DFT results

r2SCAN gives tetragonal Ca₂NiAuN (P4/mmm) a real part of the relative permittivity at 633 nm of 2.6 and an imaginary part of the relative permittivity at 633 nm of 12.
HSE06 gives the rhombohedral MoPd₄ (10-11) surface (R-3m) (thickness t = 7.1 Å) (remark: doubtful) a near-Fermi-level density of states (DOS, window half-width ≈ 0.2 eV) of 0.928 states/eV per atom.
r2SCAN gives orthorhombic zinc titanium nitride (Pna2₁) a modulus of elasticity in shear of 60.9 GPa, an elastic modulus (E) of 163 GPa, a Poisson ratio (ν) of 0.34, a crystal density of 4.90 g cm⁻³, a bulk modulus of 170 GPa and an A^U of 0.03.
r²SCAN + spin-orbit coupling predicts that mobile electrons in triclinic C₂₀H₂₆O₁₆Zn₂ (P-1) has a Seebeck coefficient at 600 K and a carrier concentration of 1e+18 cm⁻³ of -694 uV/K, a Seebeck coefficient at 600 K and a carrier concentration of 1e+19 cm⁻³ of -496 uV/K, a Seebeck coefficient at 600 K and a carrier concentration of 1e+20 cm⁻³ of -296 uV/K and a Seebeck coefficient at 600 K and a carrier concentration of 1e+21 cm⁻³ of -82 uV/K.
r²SCAN+rVV10 predicts that Ni(111) deposited on MgTiO₃(10−14) (ilmenite type) (remark: this method failed a lab check: a work of adhesion's change between two substrates) has an ideal work of separation of 1.24 J/m^2, a work of adhesion Wad (at most 2γ_metal) of 1.24 J/m^2 and a contact angle of 120 deg.
r2SCAN predicts that monoclinic Eu(OH)I (C2/m) has a phonon free energy at 50 K of 95 meV atom⁻¹, a phonon free energy at 100 K of 89 meV atom⁻¹, a phonon free energy at 200 K of 69 meV atom⁻¹, a phonon free energy at 298 K of 39 meV atom⁻¹, a phonon free energy at 600 K of -88 meV atom⁻¹ and a phonon free energy at 1000 K of -310 meV atom⁻¹.
LDA gives hexagonal AsSeCl (P6₃mc) (remark: doubtful) a static relative permittivity of 33.
r²SCAN+rVV10 gives PbMg3Cl8 (R-3m) a formation energy relative to the convex hull of 71 meV atom⁻¹, an atomisation energy per atom of 3.55 eV per atom, a crystal density of 3.18 g cm⁻³ and a formation energy per atom including spin-orbit coupling of -1.941 eV per atom.
PET-OMat-S (machine-learned potential) gives PdAuIn2 (P-3m1) (+3% biaxial strain in the (0001) plane) (remark: without LO-TO splitting) a highest phonon wavenumber at q = 0 (without LO–TO splitting) of 180 cm⁻¹.
r²SCAN with HSE06 band edges predicts that O vacancy in Ca11Al14O32 (C2) (site 4c at 0.22 0.3 0.63, in the growth that favours it most) (remark: further charges may be stable) has a defect formation energy at the valence band maximum (q = +2) of -5.31 eV, a defect formation energy at the valence band maximum (q = +1) of -2.85 eV and a defect formation energy at the valence band maximum (q = 0) of 0.40 eV.
r²SCAN+U+rVV10 shifted to the HSE06 gap gives monoclinic Rb₂LiVBr₆ (C2/m) a n(589 nm) at 38° from the a axis of 1.89, a refractive index at 589 nm in a direction 13° from the b axis of 1.92 and a principal refractive index at 589 nm (axis inclined 36° to c) of 1.93.
r2SCAN predicts that tetragonal LuBi₂O₄Br (P4/mmm) (evaluated at temperature T = 600 K) has a κ-weighted median phonon group velocity for transport along the most conductive direction of 2.0 km s⁻¹ and a median τ of heat-carrying phonons along the κ_max direction of 5.1 ps.
r2SCAN gives tetragonal BaInGa (P4/nmm) a number of electrons in occupied 5p states per Ba atom of 5.9, an occupied Ba 5p band centre relative to EF of -14.26 eV, a number of electrons in occupied 5s states per In atom of 1.2, an occupied In 5s band centre relative to EF of -5.52 eV, a number of electrons in occupied 5p states per In atom of 2.1 and an occupied In 5p band centre relative to EF of -3.25 eV.
r²SCAN+rVV10 predicts that orthorhombic GePSe (Pnna) has an electron effective mass m* of 0.88 mₑ.
r2SCAN predicts that hexagonal Hf₂V₃Ge (P6₃/mmc) has an ωp of 1.47 eV, a root-mean-square Fermi velocity of 1.74 ×10⁵ m/s, a bulk resistivity × electron mean free path of 44.8 ×10⁻¹⁶ Ω m², a smallest principal plasma frequency of 1.35 eV, a max. plasma freq. of 1.68 eV and a product of bulk resistivity and mean free path (ρ0λ) along the optimal axis of 36.1 ×10⁻¹⁶ Ω m².
r²SCAN+U predicts that tetragonal RaGdFe₂O₅ (P4/mmm) has an in-plane (ab) hole effective mass of 4.8 mₑ and a hole effective mass along the c axis of 0.70 mₑ.
r²SCAN+rVV10 gives Ca4Bi2O (P21/m) an electron effective mass at 15° from the a axis of 0.11 mₑ, an electron effective mass along the b axis of 0.12 mₑ and a me* (15° from c*) of 0.25 mₑ.
r2SCAN predicts that monoclinic Hf₃ZnAl₃ (C2/m) has an interband contribution to ε2 at 3 eV of 15 and an interband contribution to ε2 at 5 eV of 10.
r²SCAN with HSE06 band edges gives Be at the B position (Be_B) in hexagonal barium aluminum borate difluoride (P-62c) (defect formation energy minimized over growth conditions) (remark: further charges may be stable) a formation energy (EF = Eg/2) of 0.53 eV.
r²SCAN+U predicts that rhombohedral Ba₄Mn₃TiO₁₂ (R-3m) (evaluated at temperature T = 600 K) has a third-order force as a percentage of the second-order force for classical thermal displacements of 20, a 100 × τ_4ph⁻¹/τ_total⁻¹ for heat-carrying modes of 10 and a tunnelling contribution as a percentage of thermal conductivity of 25.
HSE06 + spin-orbit coupling predicts that mobile electrons in tetragonal Ba₃Si₄ (P4₂/mnm) has a Seebeck coefficient at 600 K and a carrier concentration of 1e+18 cm⁻³ of -197 uV/K, a Seebeck coefficient at 600 K and a carrier concentration of 1e+19 cm⁻³ of -281 uV/K, a Seebeck coefficient at 600 K and a carrier concentration of 1e+20 cm⁻³ of -170 uV/K and a Seebeck coefficient at 600 K and a carrier concentration of 1e+21 cm⁻³ of -79 uV/K.
r2SCAN gives RuPd4Zn5 (Pmmm) a mean atoms-in-molecules (AIM) charge on Ru of -0.34 e, a mean atoms-in-molecules (AIM) charge on Pd of -0.47 e and a mean atoms-in-molecules (AIM) charge on Zn of 0.44 e.
r²SCAN+rVV10 predicts that Au2O(TeO3)2 (Pba2) has a calculated single-layer band gap of 1.84 eV and a calculated monolayer direct band gap of 1.84 eV.
r2SCAN gives monoclinic Sc₈IrSn₂ (C2/m) a volume per atom of 23 Å3/atom.